| compound | symmetry | method | remark | result |
|---|---|---|---|---|
| Ba4As2Te | Pnma | r2SCAN+rVV10 | - | magnetic moment 0.00 μB/formula unit |
| Y3Mn6NiC2 | P6_3/mmc | PBE | another spin order may be lower | net moment 12.6 μB/formula unit |